DFT results

r2SCAN+rVV10 gives Ca1 I6 U1 (space group C2/c) a magnetisation of 0.067 T.